DFT results

At the r2SCAN level, Zn₄O₃S (I4̄2m) (at a temperature of 300 K) shows a cutoff frequency for 50% of the phonon heat transport in 100 nm grains of 76 cm^-1 and a cutoff frequency for 90% of the phonon heat transport in 100 nm grains of 164 cm^-1.